Simulation summary

Calculations on In3B2N5 [C2/m] with r2SCAN yield a mean distance d_avg of the 6 nearest atoms from the B site of 1.891 Å.